crystal  symmetry  system  functional  result  observed
Ga3AsSb2  I-4m2  (100) surface, 8.5 Å film  SCAN  surface ionization potential 4.7 eV  -
Ba₃Fe₂RhO₉  P6₃mc  -  r2SCANh  theoretical min. direct gap 0.89 eV; theoretical density 6.59 g/cm3  -
Ga₃SbP₂  Imm2  -  a calculation of effective masses (r2SCAN on HSE06's structure, without spin-orbit coupling)  direction-averaged hole mass 0.25 m0; DOS effective mass of electrons mde 1.32 m0; electron effective mass in the lightest direction 0.15 m0; effective electron mass mn* in the direction of largest mass 0.40 m0; energy of the next band above the CBM at the same k-point, relative to the CBM 1.01 eV; valence-band DOS effective mass 0.71 m0  -
VGa₃  I4/mmm  -  GGA-PBEsol  phonon-limited electrical resistivity at room temperature in the lowest-resistivity direction 25.20 micro-ohm cm; ratio of the resistivity along the least conductive direction to that along the most conductive 1.23; electron-phonon resistivity at 77 K in the Ziman approximation 2.87 micro-ohm cm; temperature coefficient of the phonon-limited resistivity at room temperature 0.39 % per K; Drude scattering time τ at room temperature 63.6 fs; ħω_p (PBEsol) 1.64 eV  -
SrLaRh₄  F-43m  -  r²SCAN  theoretical density 9.39 g/cm3; energy above the lowest-energy combination of other phases -3 meV/atom; atomization energy per atom 5.09 eV per atom; DOS at EF 0.73 per eV per atom  -
CaAuIn  Pnma  -  GGA-PBE  total magnetic moment per atom 0.0 μB per atom  -
Sr₂RhNbO₆  P2₁/c  -  GGA-PBE  total magnetic moment per atom 0.0 μB per atom  -
MnO(OH)  Pc  -  r²SCAN  maximum local magnetic moment 3.23 Bohr magnetons; spontaneous magnetization 0.00 T; energy by which FM order is favored over the best competing order -15 meV per magnetic atom  -
Mg3BN3  Cmcm  -  r²SCAN  theoretical density 2.97 g/cm3; atomization energy per atom 4.60 eV per atom  Mg3BN3 (hexagonal, Mg3BN3(I), low-pressure phase, P63/mmc): density 2.4 g/cm³ (calculated from lattice parameters)
CaAuZn2Al4  P4/mmm  -  r²SCAN  total magnetic moment per atom 0.0 μB per atom  -
Mg₆SbAsN₂  Fm-3m  -  r²SCAN  static dielectric constant 30  -
B3 ZnO  -  (111) biaxial strain, ε∥ = +4.5%, ε⊥ = 0  PET-OMAD-S (machine-learned potential)  ΔE vs. the undeformed cell 44.83 meV/atom; average in-plane normal stress (+ tensile, − compressive) 12.35 GPa  -
BaCoOS  Cmcm  -  r2SCAN+rVV10  volume per atom 19 Å^3/atom  -
Li₂MgPb₃  Cmmm  -  r²SCAN  volume per atom 24 Å^3/atom  -
LiSc3C4  Immm  -  r²SCAN  spin polarization of the current (negative for minority spin) 0.0 %  -
RbBrCl2  P6222  -  HSE  theoretical band-gap energy 3.3 eV  -